1. monoclinic HfO₂, nearest-neighbor Si(Hf)–Ti(Hf) pair: r²SCAN binding energy of the complex (isolated defects minus complex) for (Si(Hf)–Ti(Hf))⁺¹ formed from Si(Hf)⁺¹ + Ti(Hf)⁰ 0.36 eV, binding energy of the complex (isolated defects minus complex) for (Si(Hf)–Ti(Hf))⁰ formed from Si(Hf)⁰ + Ti(Hf)⁰ 0.27 eV, binding energy of the complex (isolated defects minus complex) for (Si(Hf)–Ti(Hf))⁻¹ formed from Si(Hf)⁰ + Ti(Hf)⁻¹ 0.31 eV, binding energy of the complex (isolated defects minus complex) for (Si(Hf)–Ti(Hf))⁻² formed from Si(Hf)⁻¹ + Ti(Hf)⁻¹ 0.17 eV
2. HfZrO4 (Pc), La on Hf's site next to Y on Hf's site, an ordered alloy: HSE06 (remark: the host may rearrange around La_Hf–Y_Hf(+2); the host may rearrange around La_Hf(+2); the host may rearrange around Y_Hf(+1)) binding energy of the complex (isolated defects minus complex) for Fermi level at the host's own trapped hole's level 0.78 eV
3. BN (F-43m), C on B's site next to a vacancy of B: PBE0 (remark: v_B(-3) may not be converged) binding energy of the complex (isolated defects minus complex) for (C(B)–V(B))⁻² formed from C(B)⁺¹ + V(B)⁻³ 2.38 eV
4. baddeleyite (ZrO₂), nearest-neighbor Ti(Zr)–V(Zr) pair: HSE06 (remark: Ti_Zr–v_Zr can rearrange into a lower defect; v_Zr can rearrange into a lower defect) binding energy of the complex (isolated defects minus complex) for Fermi level in the middle of the gap 0.60 eV
5. β-Ga₂O₃, nearest-neighbor Be(Ga)–Fe(Ga) pair: r²SCAN binding energy of the complex (isolated defects minus complex) for (Be(Ga)–Fe(Ga))⁺¹ formed from Be(Ga)⁰ + Fe(Ga)⁺¹ 0.88 eV, binding energy of the complex (isolated defects minus complex) for (Be(Ga)–Fe(Ga))⁰ formed from Be(Ga)⁰ + Fe(Ga)⁰ 0.76 eV, binding energy of the complex (isolated defects minus complex) for (Be(Ga)–Fe(Ga))⁻¹ formed from Be(Ga)⁻¹ + Fe(Ga)⁰ 0.08 eV, binding energy of the complex (isolated defects minus complex) for (Be(Ga)–Fe(Ga))⁻² formed from Be(Ga)⁻¹ + Fe(Ga)⁻¹ -0.29 eV
6. GaN, nearest-neighbor In(Ga)–Li(Ga) pair: HSE06 binding energy of the complex (isolated defects minus complex) for (In(Ga)–Li(Ga))⁺¹ formed from In(Ga)⁰ + Li(Ga)⁺¹ 0.06 eV, binding energy of the complex (isolated defects minus complex) for (In(Ga)–Li(Ga))⁰ formed from In(Ga)⁰ + Li(Ga)⁰ 0.03 eV, binding energy of the complex (isolated defects minus complex) for (In(Ga)–Li(Ga))⁻¹ formed from In(Ga)⁰ + Li(Ga)⁻¹ 0.02 eV, binding energy of the complex (isolated defects minus complex) for (In(Ga)–Li(Ga))⁻² formed from In(Ga)⁰ + Li(Ga)⁻² 0.01 eV
7. corundum (Al₂O₃), nearest-neighbor Si(Al)–Hᵢ pair: r²SCAN binding energy of the complex (isolated defects minus complex) for (Si(Al)–Hᵢ)⁺² formed from Si(Al)⁺¹ + Hᵢ⁺¹ -0.38 eV, binding energy of the complex (isolated defects minus complex) for (Si(Al)–Hᵢ)⁰ formed from Si(Al)⁺¹ + Hᵢ⁻¹ 0.59 eV, binding energy of the complex (isolated defects minus complex) for (Si(Al)–Hᵢ)⁻¹ formed from Si(Al)⁰ + Hᵢ⁻¹ 1.76 eV
8. α-quartz SiO2 (P3221), Al on Si's site next to Mg on Si's site: HSE06 (remark: the host may rearrange around Al_Si–Mg_Si(0); the host may rearrange around Mg_Si(0)) binding energy of the complex (isolated defects minus complex) for (Al(Si)–Mg(Si))⁰ formed from Al(Si)⁰ + Mg(Si)⁰ 1.98 eV
9. hexagonal La₂O₃, nearest-neighbor N(O)–V(O) pair: PBE0 (remark: a level of N_O–v_O may be missing) binding energy of the complex (isolated defects minus complex) for (N(O)–V(O))⁺² formed from N(O)⁰ + V(O)⁺² -0.03 eV, binding energy of the complex (isolated defects minus complex) for (N(O)–V(O))⁺¹ formed from N(O)⁻¹ + V(O)⁺² 0.31 eV, binding energy of the complex (isolated defects minus complex) for (N(O)–V(O))⁰ formed from N(O)⁻¹ + V(O)⁺¹ 0.18 eV, binding energy of the complex (isolated defects minus complex) for (N(O)–V(O))⁻¹ formed from N(O)⁻¹ + V(O)⁰ 0.00 eV
10. 4H-SiC, nearest-neighbor S(C)–S(C) pair: HSE06 (remark: S_C–S_C(+4) may not be converged) binding energy of the complex (isolated defects minus complex) for (S(C)–S(C))⁺⁴ formed from S(C)⁺² + S(C)⁺² -1.84 eV
11. ZnO, nearest-neighbor Cu(Zn)–Znᵢ pair: HSE06 (remark: Cu_Zn–Zn_i(+2) has rearranged away from the named sites) binding energy of the complex (isolated defects minus complex) for (Cu(Zn)–Znᵢ)⁺² formed from Cu(Zn)⁰ + Znᵢ⁺² 0.59 eV
12. AlN, nearest-neighbor Zn(Al)–V(Al) pair: r²SCAN (remark: Zn_Al–v_Al can rearrange into a lower defect; v_Al can rearrange into a lower defect) binding energy of the complex (isolated defects minus complex) for (Zn(Al)–V(Al))⁻¹ formed from Zn(Al)⁻¹ + V(Al)⁰ 0.02 eV, binding energy of the complex (isolated defects minus complex) for (Zn(Al)–V(Al))⁻² formed from Zn(Al)⁻¹ + V(Al)⁻¹ -0.30 eV, binding energy of the complex (isolated defects minus complex) for (Zn(Al)–V(Al))⁻³ formed from Zn(Al)⁻¹ + V(Al)⁻² -0.82 eV
13. zinc-blende GaAs (F-43m), vacancy of Ga next to interstitial H: HSE06 (remark: v_Ga–H_i can rearrange into a lower defect; v_Ga can rearrange into a lower defect) binding energy of the complex (isolated defects minus complex) for (V(Ga)–Hᵢ)⁰ formed from V(Ga)⁻¹ + Hᵢ⁺¹ 1.71 eV, binding energy of the complex (isolated defects minus complex) for (V(Ga)–Hᵢ)⁻¹ formed from V(Ga)⁻² + Hᵢ⁺¹ 1.95 eV, binding energy of the complex (isolated defects minus complex) for (V(Ga)–Hᵢ)⁻² formed from V(Ga)⁻³ + Hᵢ⁺¹ 2.22 eV